DFT results

sodium lithium actinium bromide (Na2LiAcBr6) in R3, No. 146 by r²SCAN+rVV10 => energy of formation -1.94 eV/atom
C22H16N6O10Zn in P-1 by r²SCAN+rVV10 => energy above hull 372 meV/atom, cohesive energy 5.07 eV/atom, density 1.81 g/cm³
La-Cu-Al compound LaCu2Al in R-3m, No. 166 by GGA-PBEsol => density of states within about 0.2 eV of the Fermi level 0.728 states/eV per atom, mean Fermi velocity 3.758 10⁵ m/s, shear modulus (Hill average) 30.48 GPa, Young's modulus (Hill average) 81.01 GPa, elastic constant C11 152.4 GPa, elastic constant C12 55.36 GPa
Y-Rh-Pd-Ga compound YRhPd2Ga4 in R-3m, No. 166 by r²SCAN => unscreened plasma energy of free electrons 4.68 eV, least unscreened plasma energy over polarisations 2.97 eV, lowest plasmon 14.83 eV, plasmonic quality −ε1/ε2 at 633 nm 0.24, sunlight absorbed by an opaque piece 41 %, daylight through a 10 nm film 33 %
Sr2Pt6BSb in R-3m, No. 166 by r²SCAN => field gradient Vzz (Sr) 2.09 ×10²¹ V/m², field gradient's asymmetry (Sr) 0.00, quadrupole coupling size (Sr) 15.4 MHz, highest NQR line (Sr) 2.56 MHz, field gradient Vzz (Sb) -11.3 ×10²¹ V/m²
strontium calcium telluride (SrCa2Te3) in Immm, No. 71, nitrogen substitutional on tellurium (N_Te), site 4j at 0.5 0 0.17 by r²SCAN+rVV10 with HSE06 band edges => unpaired electrons (charge +2) 1, unpaired electrons (charge +1) 0.00, unpaired electrons (charge 0) 1, unpaired electrons (charge -1) 0.00
Ru2SiO7 in P2, No. 3 by r²SCAN+rVV10 => largest atomic moment 1.07 μB, magnetisation 0.00 T
AgCuHgSiS4 in I-4, No. 82, europium substitutional on mercury (Eu_Hg) by r²SCAN with HSE06 band edges => zero phonon line (electron capture at charge +1) 0.75 eV, relaxation energy (electron capture at charge +1) 0.09 eV, emission peak if radiative (electron capture at charge +1) 0.67 eV, emission width at 300 K (electron capture at charge +1) 0.16 eV
Ca2ThPuN4 in P2/m by r²SCAN => sizes of spin moments (with spin-orbit coupling, Pu) 3.52 μB
SiTe in Cm, No. 8 by r²SCAN+SOC (remark: The undoped crystal's own electrons and holes change the coefficient by 10 μV/K or more up to 10¹⁸ per cm³ at 600 K and up to 10¹⁹ at 900 K, and the second set's often at heavier doping and lower temperature too. Those values, of which some even have their sign reversed, hang on the gap, and on giving electrons and holes the same relaxation time. r2SCAN usually makes a gap too narrow. HSE06 gives these bands a gap of 0.92 eV) => undoped conductivity over relaxation time (300 K) 2.4e-05 ×10¹⁸ per Ω m s, undoped conductivity over relaxation time (600 K) 0.029 ×10¹⁸ per Ω m s, undoped conductivity over relaxation time (900 K) 0.40 ×10¹⁸ per Ω m s
lithium bismuth niobium oxide (LiBi4Nb3O14) in C2/c, No. 15 by r²SCAN shifted to the HSE06 gap => refractive index at 589 nm (along b) 2.40, refractive index at 589 nm (at 24° from a) 2.42, refractive index at 589 nm (at 36° from c) 2.46
V-W-Mo compound VW5Mo6 in Immm, No. 71, (001) facet, 19.9 Å film by HISS => work function 4.85 eV
sodium tin antimonide (NaSnSb) in R3m, No. 160 by GGA-PBEsol (remark: doubtful) => lowest optical phonon at the zone centre (negative if imaginary) 108.9 cm⁻¹
thallium strontium titanium bromide (TlSrTiBr6) in Cc, No. 9 by r²SCAN+U+rVV10 => field gradient Vzz (Tl) 8.30 ×10²¹ V/m², field gradient's asymmetry (Tl) 0.15, field gradient Vzz (Sr) 2.90 ×10²¹ V/m², field gradient's asymmetry (Sr) 0.14, quadrupole coupling size (Sr) 21.4 MHz, highest NQR line (Sr) 3.56 MHz
gold phosphide (Au2P7) in C2/m, No. 12 by r²SCAN shifted to the HSE06 gap => theoretical onset above band gap 0.48 eV, onset of direct absorption at 10 per μm 1.76 eV, direct absorption at 589 nm 17 per μm, efficiency of an ideal solar cell 0.5 μm thick by direct absorption 21.6 %
Sn3SeS2 in Pnma, temperature: 900, bands: hse06, carriers: electrons, doping: 19 by perturbation theory (r²SCAN) => electronic permittivity, as AMSET was given it 13.3